r2SCAN+U gives the magnesium zinc manganese fluoride MgZnMnF6 (P-31c, No. 163) a Néel temperature T_N of 1.5 K, a mean-field ordering temperature of 1.9 K, a Curie-Weiss temperature θ_CW of -1.5 K, a width of the magnon spectrum of 0.20 meV, a largest spin-wave velocity of 0.12 km s⁻¹ and a velocity of the slowest spin waves of 0.09 km s⁻¹.

DFT-r2SCAN predicts that the rubidium potassium silver fluoride Rb2KAgF6 (I4/m, No. 87) has a Néel temperature T_N of 4.7 K, a mean-field ordering temperature of 6.6 K, a Curie-Weiss temperature θ_CW of -6.4 K and a width of the magnon spectrum of 1.8 meV.

r2SCAN+U gives AgCuPO4 (Pbca) a Néel temperature T_N of 10 K, a mean-field ordering temperature of 21 K, a Curie-Weiss temperature θ_CW of -19 K, a width of the magnon spectrum of 11 meV and a largest spin-wave velocity of 4.8 km s⁻¹.

r2SCAN+U predicts that Li2FeCrP2O8 (P21/m, No. 11) has a Néel temperature T_N of 31 K, a mean-field ordering temperature of 53 K, a Curie-Weiss temperature θ_CW of -53 K, a width of the magnon spectrum of 7.3 meV, a largest spin-wave velocity of 3.0 km s⁻¹ and a velocity of the slowest spin waves of 1.3 km s⁻¹.

r2SCAN+U gives Ag2EuSiSe4 (I222, No. 23) a Néel temperature T_N of 5.5 K, a mean-field ordering temperature of 7.3 K, a Curie-Weiss temperature θ_CW of -7.7 K, a width of the magnon spectrum of 0.57 meV and a largest spin-wave velocity of 0.32 km s⁻¹.

DFT-r2SCAN predicts that the lanthanum iron rhodium silicide La2FeRhSi2 (P-4m2, No. 115) (remark: The state that began with all its spins parallel has lost its moments, and lies 21 meV per spin above this order in r2SCAN, which is far less than parallel spins do in the model. So its spins don't follow the model, and none of these values can be relied on) has a Néel temperature T_N of 452 K, a mean-field ordering temperature of 655 K, a Curie-Weiss temperature θ_CW of -339 K, a width of the magnon spectrum of 196 meV and a largest spin-wave velocity of 80 km s⁻¹.

DFT-r2SCAN predicts that HfCrCo intermetallic (Imma, No. 74) (remark: With all its spins parallel, the crystal lies 117 meV per spin above this order in r2SCAN, which is far less than in the model. So its spins don't follow the model, and none of these values can be relied on) has a Néel temperature T_N of 1080 K, a mean-field ordering temperature of 1770 K, a Curie-Weiss temperature θ_CW of -355 K, a width of the magnon spectrum of 462 meV, a largest spin-wave velocity of 96 km s⁻¹ and a velocity of the slowest spin waves of 64 km s⁻¹.

DFT-r2SCAN predicts that the iron aluminum carbide Fe3AlC (R-3m, No. 166) (remark: The state that began with all its spins parallel lies 82 meV per spin above this order in r2SCAN, which is far less than in the model. So its spins don't follow the model, and none of these values can be relied on) has a Néel temperature T_N of 1020 K, a mean-field ordering temperature of 1460 K, a width of the magnon spectrum of 538 meV, a largest spin-wave velocity of 64 km s⁻¹ and a velocity of the slowest spin waves of 42 km s⁻¹.

r2SCAN+U+rVV10 predicts that the lead iron iodide PbFe2I8 (C2/m, No. 12) has a Néel temperature T_N of 39 K, a mean-field ordering temperature of 70 K, a Curie-Weiss temperature θ_CW of -109 K, a width of the magnon spectrum of 8.9 meV, a largest spin-wave velocity of 4.6 km s⁻¹ and a velocity of the slowest spin waves of 0.99 km s⁻¹.

r2SCAN+U gives the iron tantalum oxide Fe2Ta2O7 (C2/m, No. 12) a Néel temperature T_N of 6.2 K, a mean-field ordering temperature of 12 K, a Curie-Weiss temperature θ_CW of -10 K, a width of the magnon spectrum of 2.0 meV, a largest spin-wave velocity of 0.67 km s⁻¹ and a velocity of the slowest spin waves of 0.20 km s⁻¹.

r2SCAN+U gives WOF3 (P212121, No. 19) a Néel temperature T_N of 61 K, a mean-field ordering temperature of 169 K, a Curie-Weiss temperature θ_CW of 142 K, a width of the magnon spectrum of 167 meV, a largest spin-wave velocity of 10 km s⁻¹ and a velocity of the slowest spin waves of 2.7 km s⁻¹.

DFT-r2SCAN predicts that Zr2Co2Ga (C2/c) has a Néel temperature T_N of 157 K, a mean-field ordering temperature of 387 K, a Curie-Weiss temperature θ_CW of 221 K, a width of the magnon spectrum of 671 meV and a largest spin-wave velocity of 42 km s⁻¹.